IrCo5V2Ti4 (#8) | PET-OMat-S (machine-learned potential) | cell volume (24 atoms) 318.7 Å³
AgGaGeO4 (I-4) | MACE-MPA-0 (machine-learned potential) | cell volume 217.5 Å³ | number of formula units Z 2
PrScO3 (Cmcm) | r²SCAN | cell volume (20 atoms) 258.6 Å³
Pd7AlGe2 (I4/mmm) | PET-OMat-S (machine-learned potential) | cell volume 320.7 Å³ | number of atoms in the cell 20
GeAs4Te7 (#156) | rev-vdW-DF2 | cell volume (12 atoms) 336.4 Å³
Pd3Pt2 (#139) | HSE06 | cell volume (10 atoms) 149.2 Å³
Sr2PbMnO6 (P-3m1) | PBEsol (remark: not the ground state) | cell volume 147.2 Å³ | number of formula units Z 1
Nb3ZrCN3 (Pm) | PBEsol | cell volume 86.98 Å³ | number of atoms in the cell 8 | volume per atom 10.87 Å³
GaNi4Zr (#216) | r2SCAN+rVV10 | cell volume 302.0 Å³ | number of formula units Z 4
Nb3V3As2 (R32) | LDA | cell volume (hexagonal axes) 344.5 Å³ | number of atoms in the cell 24
VTa3Zn6O16 (#8) | PBEsol | cell volume (Z = 2) 614.6 Å³
MgSi (Cmcm) | r²SCAN | cell volume (Z = 4) 148.6 Å³